Computed values

PBEsol run on In3HfY2 (P4/mmm), on the lattice of Sc2HfIn3 finished: phonon-induced electrical resistivity parallel to the basal plane at 300 K = 18.10 μΩ-cm, c-axis resistivity due to electron-phonon scattering at 300 K = 62.93 μΩ-cm, electron-phonon interaction constant lambda = 0.351, electronic mean free path at T = 300 K = 6.789 nm
r²SCAN run on InZr4B2Se (P-6m2), on the lattice of Zr4InC2Se finished: phonon-induced electrical resistivity parallel to the basal plane at 300 K = 29.61 μΩ-cm, c-axis resistivity due to electron-phonon scattering at 300 K = 211.9 μΩ-cm, electron-phonon interaction constant lambda = 0.607, electronic mean free path at T = 300 K = 4.636 nm
r²SCAN run on Al6CuLa (P4/mmm) finished: phonon-induced electrical resistivity parallel to the basal plane at 300 K = 20.27 μΩ-cm, c-axis resistivity due to electron-phonon scattering at 300 K = 33.50 μΩ-cm, electron-phonon interaction constant lambda = 0.287, electronic mean free path at T = 300 K = 11.44 nm
r²SCAN run on Pt3W (I4/mmm) finished: phonon-induced electrical resistivity parallel to the basal plane at 300 K = 15.20 μΩ-cm, c-axis resistivity due to electron-phonon scattering at 300 K = 27.38 μΩ-cm, electron-phonon interaction constant lambda = 0.392, electronic mean free path at T = 300 K = 6.030 nm
r²SCAN run on Ag5Pt (P-62m) finished: phonon-induced electrical resistivity parallel to the basal plane at 300 K = 2.758 μΩ-cm, c-axis resistivity due to electron-phonon scattering at 300 K = 3.054 μΩ-cm, electron-phonon interaction constant lambda = 0.124, electronic mean free path at T = 300 K = 40.06 nm
r²SCAN run on NiAl2 (P-3m1) finished: phonon-induced electrical resistivity parallel to the basal plane at 300 K = 6.514 μΩ-cm, c-axis resistivity due to electron-phonon scattering at 300 K = 6.312 μΩ-cm, electron-phonon interaction constant lambda = 0.250, electronic mean free path at T = 300 K = 16.39 nm
r²SCAN run on MoWTaAs3 (R3) finished: phonon-induced electrical resistivity parallel to the basal plane at 300 K = 30.19 μΩ-cm, c-axis resistivity due to electron-phonon scattering at 300 K = 14.37 μΩ-cm, electron-phonon interaction constant lambda = 0.345, electronic mean free path at T = 300 K = 5.686 nm